Computed values

crystal & symmetry & system & functional & result \\
\hline
NH4Be2(BO3)F2 & R3 & - & r²SCAN+rVV10 & electrons per atom (filled shells, O 2p) 5.0; band centre from the valence band top (filled shells, O 2p) -2.64 eV; electrons per atom (filled shells, F 2p) 5.7; band centre from the valence band top (filled shells, F 2p) -1.85 eV \\
In₅La₆Zn & Cmmm & (100) surface plane, 8.2 Å slab & HSE06 & density of states within about 0.2 eV of the Fermi level 0.751 states/eV per atom \\
PrRe₂ & P6₃/mmc & - & r2SCAN & mean Bader basin volume (Pr) 18.0 Å³; mean Bader basin volume (Re) 20.5 Å³ \\
CrV₂W & P4/mmm & - & r2SCAN & states at Fermi level with spin-orbit coupling 0.88 per eV per atom; cohesive energy with spin-orbit coupling 5.09 eV/atom \\
AuInSn & Cm & point defect Pb_{In} (site 2 of 4), 1 of 12 replaced & HSE06 & density of states within about 0.4 eV of the Fermi level 0.324 states/eV per atom \\
CaGa₂O₄ & Pna2₁ & (110) surface plane, terminated by half a plane of O, with 2 O and Ga beneath, from the bulk band edges & r2SCAN & surface ionization energy 7.01 eV \\
Nb₃Ta₂Ti & R3̄m & keeping the Ta₂Nb₃V lattice & HSE06 & computed band gap 0.00 eV \\
As₂SrZn & Pnma & - & r2SCAN & nearest neighbours (Zn–As) 2.54 Å; nearest neighbours (As–As) 2.57 Å; nearest neighbours (Sr–As) 3.14 Å \\